Reported measurements

Measurements on Mg44.1Zn41.0Al14.9 (1/1 approximant) yield a Sommerfeld coefficient of 0.97 ×10⁻⁴ k_B/K per atom.

Measurements on Mg42Y8Zn50 (F-type icosahedral quasicrystal) yield a Sommerfeld coefficient of 0.76 ×10⁻⁴ k_B/K per atom.

Measurements on Al70.5Pd21Re8.5 (icosahedral quasicrystal) yield a Sommerfeld coefficient of 0.1 ×10⁻⁴ k_B/K per atom.

By experiment, one obtains for Mg42Y8Zn50 (Frank-Kasper-type quasicrystal) a Sommerfeld coefficient of 0.76 ×10⁻⁴ k_B/K per atom.